Calculated properties

formula  space group  method  result
Ba₂CaYCo₈O₁₄  P1  r2SCAN+U  average Bader volume of Ba 24.6 Å^3; average Bader volume of Ca 11.7 Å^3; average Bader volume of Y 12.4 Å^3; average Bader volume of Co 10.4 Å^3; average Bader volume of O 14.1 Å^3
Ta₇V₆  R3̄m  DFT (r2SCAN)  average Bader volume of Ta 18.5 Å^3; average Bader volume of V 13.0 Å^3
SrFe2OSe2  Pmmn  DFT (r2SCAN)  average Bader volume of Sr 18.2 Å^3; average Bader volume of Fe 13.5 Å^3; average Bader volume of O 15.6 Å^3; average Bader volume of Se 31.7 Å^3
MAX-phase Cr₂GaN  -  DFT (r2SCAN)  average Bader volume of Cr 9.9 Å^3; average Bader volume of Ga 16.9 Å^3; average Bader volume of N 9.7 Å^3
Rb₂CaBrCl₃  Immm  r2SCAN+rVV10  average Bader volume of Rb 30.7 Å^3; average Bader volume of Ca 12.5 Å^3; average Bader volume of Br 38.1 Å^3; average Bader volume of Cl 38.6 Å^3
MgAu₂In  Fm3̄m  DFT (r2SCAN)  average Bader volume of Mg 5.9 Å^3; average Bader volume of Au 25.7 Å^3; average Bader volume of In 17.3 Å^3
La₆Ag₃Zn  P2₁/m  DFT (r2SCAN)  average Bader volume of La 28.0 Å^3; average Bader volume of Ag 32.0 Å^3; average Bader volume of Zn 32.4 Å^3
La2RhGe  Amm2  DFT (r2SCAN)  average Bader volume of La 24.0 Å^3; average Bader volume of Rh 26.9 Å^3; average Bader volume of Ge 26.8 Å^3